Simulation summary

| Formula | Space group | Functional | Remark | Result |
|---|---|---|---|---|
| gallium sulfide GaS2 | P-1 | r²SCAN with spin–orbit coupling | The undoped crystal's own electrons and holes change the coefficient by 10 μV/K or more up to 10¹⁸ per cm³ at 900 K, and the second set's often at heavier doping and lower temperature too. Those values hang on the gap, and on giving electrons and holes the same relaxation time. r2SCAN usually makes a gap too narrow. HSE06 gives these bands a gap of 2.16 eV | relaxation-time-normalized electrical conductivity of the undoped crystal along its most conductive axis at 900 K 0.0059 ×10¹⁸ per Ω m s; σ_2/τ (undoped, 900 K) 0.0011 ×10¹⁸ per Ω m s; electrical conductivity divided by relaxation time (undoped, third-best conducting axis, 900 K) 0.00054 ×10¹⁸ per Ω m s |
| Mg3BN3 | P4/mmm | HSE06 with spin–orbit coupling | - | σ/τ (undoped, 900 K) 0.0065 ×10¹⁸ per Ω m s |
| rhodium tin boride Rh6Sn5B2 | P-62m | r²SCAN with spin–orbit coupling | The undoped crystal's own electrons and holes change the coefficient by 10 μV/K or more up to 10²¹ per cm³ at 300 K, up to 10²¹ at 600 K and up to 10²¹ at 900 K, and the second set's often at heavier doping and lower temperature too. Those values hang on the overlap, and on giving electrons and holes the same relaxation time. r2SCAN can close a real gap. HSE06 gives these bands no gap | intrinsic a-axis conductivity per unit relaxation time (σ_a/τ) at T = 300 K 210 ×10¹⁸ per Ω m s; intrinsic a-axis conductivity per unit relaxation time (σ_a/τ) at T = 600 K 220 ×10¹⁸ per Ω m s; intrinsic a-axis conductivity per unit relaxation time (σ_a/τ) at T = 900 K 220 ×10¹⁸ per Ω m s; intrinsic electrical conductivity in the c direction divided by the relaxation time at 300 K 260 ×10¹⁸ per Ω m s; intrinsic electrical conductivity in the c direction divided by the relaxation time at 600 K 270 ×10¹⁸ per Ω m s; intrinsic electrical conductivity in the c direction divided by the relaxation time at 900 K 280 ×10¹⁸ per Ω m s |
| CaAl2Si2-type As2BaCd2 | - | r²SCAN with spin–orbit coupling | The undoped crystal's own electrons and holes change the coefficient by 10 μV/K or more up to 10¹⁹ per cm³ at 900 K, and the second set's often at heavier doping and lower temperature too. Those values hang on the gap, and on giving electrons and holes the same relaxation time. r2SCAN usually makes a gap too narrow. HSE06 gives these bands a gap of 0.88 eV | σ/τ (undoped, 600 K) 0.0075 ×10¹⁸ per Ω m s; σ/τ (undoped, 900 K) 0.12 ×10¹⁸ per Ω m s |
| scandium iridium silicide ScIr3Si7 | R-3c | HSE06 with spin–orbit coupling | - | σ/τ (undoped, 300 K) 3.1 ×10¹⁸ per Ω m s; σ/τ (undoped, 600 K) 5.3 ×10¹⁸ per Ω m s; σ/τ (undoped, 900 K) 7.9 ×10¹⁸ per Ω m s |
| strontium aluminum germanide Sr3Al2Ge2 | Immm | HSE06 with spin–orbit coupling | - | σ/τ (undoped, 300 K) 130 ×10¹⁸ per Ω m s; σ/τ (undoped, 600 K) 120 ×10¹⁸ per Ω m s; σ/τ (undoped, 900 K) 120 ×10¹⁸ per Ω m s |
| scandium tantalum sulfide ScTaS4 | P2/m | HSE06 with spin–orbit coupling | - | σ/τ (undoped, 600 K) 0.013 ×10¹⁸ per Ω m s; σ/τ (undoped, 900 K) 0.24 ×10¹⁸ per Ω m s |
| yttrium rhodium silicide YRh3Si2 | P6/mmm | HSE06 with spin–orbit coupling | - | intrinsic a-axis conductivity per unit relaxation time (σ_a/τ) at T = 300 K 180 ×10¹⁸ per Ω m s; intrinsic a-axis conductivity per unit relaxation time (σ_a/τ) at T = 600 K 180 ×10¹⁸ per Ω m s; intrinsic a-axis conductivity per unit relaxation time (σ_a/τ) at T = 900 K 190 ×10¹⁸ per Ω m s; intrinsic electrical conductivity in the c direction divided by the relaxation time at 300 K 1500 ×10¹⁸ per Ω m s; intrinsic electrical conductivity in the c direction divided by the relaxation time at 600 K 1500 ×10¹⁸ per Ω m s; intrinsic electrical conductivity in the c direction divided by the relaxation time at 900 K 1500 ×10¹⁸ per Ω m s |
| Bi3O3S | R-3 | HSE06 with spin–orbit coupling | - | intrinsic a-axis conductivity per unit relaxation time (σ_a/τ) at T = 300 K 52 ×10¹⁸ per Ω m s; intrinsic a-axis conductivity per unit relaxation time (σ_a/τ) at T = 600 K 58 ×10¹⁸ per Ω m s; intrinsic a-axis conductivity per unit relaxation time (σ_a/τ) at T = 900 K 62 ×10¹⁸ per Ω m s; intrinsic electrical conductivity in the c direction divided by the relaxation time at 300 K 36 ×10¹⁸ per Ω m s; intrinsic electrical conductivity in the c direction divided by the relaxation time at 600 K 42 ×10¹⁸ per Ω m s; intrinsic electrical conductivity in the c direction divided by the relaxation time at 900 K 46 ×10¹⁸ per Ω m s |
| ZrOTe | P4/nmm | r²SCAN with spin–orbit coupling | The undoped crystal's own electrons and holes change the coefficient by 10 μV/K or more up to 10¹⁸ per cm³ at 600 K and up to 10¹⁹ at 900 K, and the second set's often at heavier doping and lower temperature too. Those values hang on the gap, and on giving electrons and holes the same relaxation time. r2SCAN usually makes a gap too narrow. HSE06 gives these bands a gap of 1.04 eV | σ/τ (undoped, 600 K) 0.023 ×10¹⁸ per Ω m s; σ/τ (undoped, 900 K) 0.36 ×10¹⁸ per Ω m s |
| Hf-Be compound HfBe5 | P6/mmm | r²SCAN with spin–orbit coupling | The undoped crystal's own electrons and holes change the coefficient by 10 μV/K or more up to 10²¹ per cm³ at 300 K, up to 10²¹ at 600 K and up to 10²¹ at 900 K, and the second set's often at heavier doping and lower temperature too. Those values hang on the overlap, and on giving electrons and holes the same relaxation time. HSE06 gives these bands no gap | intrinsic a-axis conductivity per unit relaxation time (σ_a/τ) at T = 300 K 290 ×10¹⁸ per Ω m s; intrinsic a-axis conductivity per unit relaxation time (σ_a/τ) at T = 600 K 290 ×10¹⁸ per Ω m s; intrinsic a-axis conductivity per unit relaxation time (σ_a/τ) at T = 900 K 300 ×10¹⁸ per Ω m s; intrinsic electrical conductivity in the c direction divided by the relaxation time at 300 K 290 ×10¹⁸ per Ω m s; intrinsic electrical conductivity in the c direction divided by the relaxation time at 600 K 290 ×10¹⁸ per Ω m s; intrinsic electrical conductivity in the c direction divided by the relaxation time at 900 K 300 ×10¹⁸ per Ω m s |
| AgCu2NbSe4 | P-42m | r²SCAN with spin–orbit coupling | - | intrinsic a-axis conductivity per unit relaxation time (σ_a/τ) at T = 900 K 0.0013 ×10¹⁸ per Ω m s; intrinsic electrical conductivity in the c direction divided by the relaxation time at 900 K 0.0015 ×10¹⁸ per Ω m s |